DFT results

r2SCAN+rVV10 gives Ta2BS2 (P-3m1) an energy relative to competing phases of 59 meV per atom and an electronic DOS g(E_F) of 0.26 per eV per atom.

PBEsol+U+V (U and V by linear response) predicts that CoVO3 (Pnma) (element: Co) has a maximum local magnetic moment (PBEsol+U+V) of 2.50 μ_B.

r²SCAN predicts that Pr2ScIrO6 (P21/c) has a static relative permittivity of 18.8.

GGA-PBE gives V8CN (P4/mmm) (at 3 GPa) a volumetric change of -1.325 %.

r2SCAN+rVV10 gives TiCuGe (Pnma) a crystal density of 7.16 g/cm3, an energy relative to competing phases of 22 meV per atom, an atomization energy per atom of 4.85 eV/atom and an electronic DOS g(E_F) of 0.59 per eV per atom.

r²SCAN gives LaRhIn2 (Cmcm) a crystal density of 8.43 g/cm3, an energy relative to competing phases of -63 meV per atom, an atomization energy per atom of 4.31 eV/atom and an electronic DOS g(E_F) of 0.40 per eV per atom.

r²SCAN gives CaY5As4 (P-3m1) a crystal density of 4.60 g/cm3, an energy relative to competing phases of 49 meV per atom, an atomization energy per atom of 4.82 eV/atom and an electronic DOS g(E_F) of 0.35 per eV per atom.

r2SCAN+D4 gives CuSiSe2I (Pmn21) a net magnetic moment μ of 0.00 μB per atom.

PBE0 gives InI (Cmcm) (at 4 GPa) a calculated band-gap energy of 1.25 eV.

PBE+D3(BJ) predicts that a two-dimensional (2D) nanosheet of NbSe2 (P63/mmc) (2-layer) has a cleavage energy of 0.59 J/m².

GGA-PBE predicts that Ca3Ga3SnGe2H3 (R3) has a formation energy from the elements of -0.41 eV/atom.

RPBE gives P substituting for C in Ge2SiC (Pmm2) (25% P) (remark: doubtful: the cells may differ in a second way, such as a distortion that only some of them made, so their differences needn't come from the stated change) a mean density of states in a window of roughly ±0.4 eV centred on E_F of 0.198 states/eV per atom.